First-principles data

When MoB(001) (I4<sub>1</sub>/amd)/Mg(10-10) (P6<sub>3</sub>/mmc) is calculated with r2SCAN+rVV10, the work of separation is 2.46 J m⁻², the shortest interatomic distance across the interface is 2.19 Å and the ΔΦ (MoB relative to Mg) is 1.07 eV. When MgF<sub>2</sub>(101) (P4<sub>2</sub>/mnm)/PbSb<sub>2</sub>O<sub>6</sub>(11-20) (P-31m) is calculated with r2SCAN+rVV10, the work of separation is 0.848 J m⁻², the shortest interatomic distance across the interface is 2.01 Å and the interfacial dipole is 0.442 eV. When InS(010) (Pnnm)/SnS(100) (Pnma) is calculated with r2SCAN+rVV10, the work of separation is 0.599 J m⁻², the shortest interatomic distance across the interface is 2.55 Å and the interfacial dipole is 2.36 eV. When BaF<sub>2</sub>(110) (Fm-3m)/RbTmS<sub>2</sub>(10-14) (R-3m) is calculated with r2SCAN+rVV10, the work of separation is 0.700 J m⁻², the shortest interatomic distance across the interface is 2.28 Å and the interfacial dipole is -2.20 eV. When BaSiN<sub>2</sub>(010) (Cmce)/LaAlO<sub>3</sub>(10-14) (R-3c) is calculated with r2SCAN+rVV10, the work of separation is 0.611 J m⁻², the shortest interatomic distance across the interface is 2.75 Å and the interfacial dipole is -0.827 eV. When Im-3m V(110) on Pca21 ZrO2(210), fit 2 is calculated with r2SCAN+rVV10 (remark: this method failed a lab check: work of separation), the work of separation is 2.17 J m⁻². We ran r2SCAN+rVV10 on Nb<sub>3</sub>Te(100) (Pm-3n)/YScO<sub>3</sub>(100) (Pnma) (remark: this method failed a lab check: work of separation) and found that its work of separation is 1.70 J m⁻². We ran r2SCAN+rVV10 on YSi<sub>2</sub>(11-20) (P6/mmm)/BeP<sub>2</sub>(110) (C2/c) (remark: this method failed a lab check: work of separation) and found that its work of separation is 0.87 J m⁻². When La<sub>2</sub>O<sub>2</sub>S(0001) (P-3m1)/HfS<sub>2</sub>(0001) (P-3m1) is calculated with r2SCAN+rVV10, the work of separation is 0.36 J m⁻², the shortest interatomic distance across the interface is 3.08 Å and the interfacial dipole is -0.27 eV. We ran r2SCAN+rVV10 on SrO<sub>2</sub>(001) (I4/mmm)/SrTiO<sub>3</sub>(100) (Pm-3m) and found that its work of separation is 0.595 J m⁻², its shortest interatomic distance across the interface is 2.46 Å and its interfacial dipole is -0.450 eV. When MoO<sub>2</sub>(101) (P4<sub>2</sub>/mnm)/TeO<sub>2</sub>(100) (P4<sub>1</sub>2<sub>1</sub>2) is calculated with r2SCAN+rVV10 (remark: this method failed a lab check: work of separation), the work of separation is 1.25 J m⁻². We ran r2SCAN+rVV10 on PdF<sub>4</sub>(100) (Fdd2)/MoS<sub>2</sub>(0001) (P6<sub>3</sub>/mmc) and found that its work of separation is 0.705 J m⁻², its shortest interatomic distance across the interface is 2.65 Å and its interfacial dipole is 4.53 eV. When Pnma CaZrO3(010) on R-3 La4Ti3O12(10-14) is calculated with r2SCAN+rVV10, the work of separation is 1.73 J m⁻², the shortest interatomic distance across the interface is 1.96 Å and the interfacial dipole is 0.353 eV. When SiB<sub>3</sub>(110) (Imma)/LaOS(110) (Cmce) is calculated with r2SCAN+rVV10, the work of separation is 2.75 J m⁻², the shortest interatomic distance across the interface is 1.46 Å and the interfacial dipole is 2.25 eV. When LiO(0001) (P6<sub>3</sub>/mmc)/Ba<sub>2</sub>CaWO<sub>6</sub>(101) (I4/m) is calculated with r2SCAN+rVV10, the work of separation is 1.78 J m⁻², the shortest interatomic distance across the interface is 1.80 Å and the interfacial dipole is -0.479 eV. We ran r2SCAN+rVV10 on TeO<sub>2</sub>(101) (P4<sub>1</sub>2<sub>1</sub>2)/MgF<sub>2</sub>(100) (P4<sub>2</sub>/mnm) and found that its work of separation is 0.419 J m⁻², its shortest interatomic distance across the interface is 2.20 Å and its interfacial dipole is -1.04 eV. When C2/m Ni3Sn4(100) on Fm-3m HfN(100) is calculated with r2SCAN+rVV10, the work of separation is 2.90 J m⁻², the shortest interatomic distance across the interface is 1.90 Å and the ΔΦ (Ni<sub>3</sub>Sn<sub>4</sub> relative to HfN) is 2.10 eV. When Bi(0001) bonded to polar orthorhombic hafnia-structured ZrO<sub>2</sub>(110) is calculated with r2SCAN+rVV10 (remark: this method failed a lab check: a work of adhesion's change between two substrates), the work of separation is 0.53 J m⁻², the work of adhesion (capped at twice the metal surface energy) is 0.53 J m⁻² and the θ<sub>c</sub> is 46 deg. When Pt(110) (Fm-3m)/TbMg(110) (Pm-3m), fit 4 is calculated with r2SCAN+rVV10, the work of separation is 4.88 J m⁻², the shortest interatomic distance across the interface is 2.47 Å and the ΔΦ (Pt relative to TbMg) is 1.75 eV. We ran r2SCAN+rVV10 on NaI(110) (Fm-3m)/La<sub>2</sub>TiO<sub>5</sub>(001) (Pnma) and found that its work of separation is 0.538 J m⁻², its shortest interatomic distance across the interface is 2.33 Å and its interfacial dipole is 0.556 eV. When Cu(100) (Fm-3m)/CaSnF<sub>6</sub>(11-20) (R-3) is calculated with r2SCAN+rVV10 (remark: this method failed a lab check: work of separation), the work of separation is 0.502 J m⁻². We ran r2SCAN+rVV10 on V<sub>3</sub>Si(110) (Pm-3n)/Cu<sub>3</sub>Al(100) (Pmmn) and found that its work of separation is 3.76 J m⁻², its shortest interatomic distance across the interface is 2.42 Å and its ΔΦ (V<sub>3</sub>Si relative to Cu<sub>3</sub>Al) is -1.10 eV. We ran r2SCAN+rVV10 on NbN(100) (Fm-3m)/TiIr<sub>3</sub>(100) (Pm-3m) and found that its work of separation is 3.75 J m⁻², its shortest interatomic distance across the interface is 2.21 Å and its ΔΦ (NbN relative to TiIr<sub>3</sub>) is -1.86 eV. We ran r2SCAN+rVV10 on WB(001) (I4<sub>1</sub>/amd)/MnPS<sub>3</sub>(001) (C2/m) (remark: this method failed a lab check: work of separation) and found that its work of separation is 1.24 J m⁻². When P42/mnm MgF2(100) on Fm-3m CaO(100) is calculated with r2SCAN+rVV10, the work of separation is 0.309 J m⁻², the shortest interatomic distance across the interface is 2.50 Å and the interfacial dipole is 0.558 eV. When K<sub>3</sub>As(10-10) (P6<sub>3</sub>/mmc)/SnS(100) (Pnma) is calculated with r2SCAN+rVV10, the work of separation is 0.55 J m⁻², the shortest interatomic distance across the interface is 2.58 Å and the interfacial dipole is -2.08 eV. When TaS<sub>2</sub>(0001) (P6<sub>3</sub>/mmc)/WP<sub>2</sub>(111) (Cmc2<sub>1</sub>) is calculated with r2SCAN+rVV10, the work of separation is 1.07 J m⁻², the shortest interatomic distance across the interface is 2.16 Å and the ΔΦ (TaS<sub>2</sub> relative to WP<sub>2</sub>) is 1.49 eV. We ran r2SCAN+rVV10 on Zr<sub>3</sub>AlN(001) (Cmcm)/Ti<sub>4</sub>O<sub>5</sub>(101) (I4/m) and found that its work of separation is 2.90 J m⁻², its shortest interatomic distance across the interface is 2.08 Å and its ΔΦ (Zr<sub>3</sub>AlN relative to Ti<sub>4</sub>O<sub>5</sub>) is 0.466 eV. When LaBO<sub>3</sub>(101) (Pnma)/BiOF(001) (P4/nmm) is calculated with r2SCAN+rVV10, the work of separation is 0.65 J m⁻², the shortest interatomic distance across the interface is 2.45 Å and the interfacial dipole is -0.12 eV. We ran r2SCAN+rVV10 on Ag(111) bonded to Ta<sub>2</sub>O<sub>5</sub>(100) (remark: this method failed a lab check: a work of adhesion's change between two substrates) and found that its work of separation is 0.630 J m⁻², its work of adhesion (capped at twice the metal surface energy) is 0.629 J m⁻² and its θ<sub>c</sub> is 119 deg. We ran r2SCAN+rVV10 on LiGa(111) (Fd-3m)/K<sub>2</sub>Te(111) (Fm-3m) (remark: this method failed a lab check: work of separation) and found that its work of separation is 0.44 J m⁻². When Os(0001) (P6<sub>3</sub>/mmc)/Ge(111) (Fd-3m), fit 3 is calculated with r2SCAN+rVV10 (remark: this method failed a lab check: work of separation), the work of separation is 2.87 J m⁻².